| formula | space group | functional | result |
|---|---|---|---|
| TiCr2Mn3 | P4/mmm, tetragonal | DFT-r2SCAN | energy of cohesion 3.61 eV per atom; N(EF) 0.65 per eV per atom; band value of the electronic specific heat coefficient 9.18 mJ/(mol K²); density ρ 6.17 g/cm³ |
| CuIn5 | P4/mmm | DFT-r2SCAN | energy of cohesion 2.61 eV per atom; N(EF) 0.41 per eV per atom; band value of the electronic specific heat coefficient 5.76 mJ/(mol K²); density ρ 7.63 g/cm³ |
| PdIn4 | P4/mmm, tetragonal | DFT-r2SCAN | energy of cohesion 3.00 eV per atom; N(EF) 0.41 per eV per atom; band value of the electronic specific heat coefficient 4.90 mJ/(mol K²); density ρ 7.60 g/cm³ |
| BaY2Rh9 | R-3m | DFT-r2SCAN | energy of cohesion 5.36 eV per atom; N(EF) 0.97 per eV per atom; band value of the electronic specific heat coefficient 27.4 mJ/(mol K²); density ρ 9.72 g/cm³ |
| RbNaN4 | I4_1/amd, tetragonal | DFT-r2SCAN | energy of cohesion 3.64 eV per atom; N(EF) 0.34 per eV per atom; band value of the electronic specific heat coefficient 4.86 mJ/(mol K²); density ρ 2.62 g/cm³ |
| Ce4Sn3Si | Pm, monoclinic | DFT-r2SCAN | energy of cohesion 4.54 eV per atom; N(EF) 0.36 per eV per atom; band value of the electronic specific heat coefficient 6.80 mJ/(mol K²); density ρ 6.65 g/cm³ |
| MgIn8 | I4/mmm, tetragonal | DFT-r2SCAN | energy of cohesion 2.35 eV per atom; N(EF) 0.34 per eV per atom; band value of the electronic specific heat coefficient 7.20 mJ/(mol K²); density ρ 6.86 g/cm³ |
| Ba2AuSnSe5 | Cmc2_1, orthorhombic | r2SCAN+rVV10 | energy of cohesion 3.99 eV per atom; N(EF) 0.22 per eV per atom; band value of the electronic specific heat coefficient 4.59 mJ/(mol K²); density ρ 6.39 g/cm³; ΔEf with SOC -1.186 eV per atom |
| Ti3Mn4Ga | P4/mmm, tetragonal | DFT-r2SCAN | energy of cohesion 3.91 eV per atom; N(EF) 0.90 per eV per atom; band value of the electronic specific heat coefficient 16.96 mJ/(mol K²); density ρ 6.18 g/cm³ |
| Ca2In8Al | P4/mmm, tetragonal | DFT-r2SCAN | energy of cohesion 2.72 eV per atom; N(EF) 0.39 per eV per atom; band value of the electronic specific heat coefficient 10.0 mJ/(mol K²); density ρ 6.02 g/cm³ |
| Li3CrV2Se6 | C2/m, monoclinic | DFT-r2SCAN | energy of cohesion 3.86 eV per atom; N(EF) 0.26 per eV per atom; band value of the electronic specific heat coefficient 7.3 mJ/(mol K²); density ρ 4.83 g/cm³ |
| V3ZnC | Cmcm, orthorhombic | DFT-r2SCAN | energy of cohesion 4.95 eV per atom; N(EF) 0.63 per eV per atom; band value of the electronic specific heat coefficient 7.45 mJ/(mol K²); density ρ 6.41 g/cm³ |